interstitial oxygen impurity at the film-substrate interface of Si$_{0.5}$Ge$_{0.5}$ on Si(110), 1.19×10¹⁴ per cm²
functional: r²SCAN
remark: the alloy is an ordered stand-in
E(impurity at interface) − E(impurity in bulk Si): -0.19 eV
interfacial segregation energy relative to bulk Si$_{0.5}$Ge$_{0.5}$: 0.02 eV
solute partitioning energy from silicon into Si$_{0.5}$Ge$_{0.5}$: -0.21 eV
change in the band discontinuities (Si$_{0.5}$Ge$_{0.5}$ minus silicon): 0.00 eV

La$_2$PtGa$_3$ (Imm2, no. 44)
functional: PET-OMAD-S (machine-learned potential)
remark: without LO-TO splitting
highest Γ-point phonon frequency: 230 cm-1

TiSi$_{39}$C$_{40}$ (Pm, no. 6)
functional: OFR2
ΔE$_f$: -0.25 eV/atom

Be$_8$HfTi$_3$ (Fmmm, no. 69), on the lattice of Be8HfZr3
functional: PBEsol
average DOS within approximately ±0.4 eV of the Fermi level: 0.698 states/eV per atom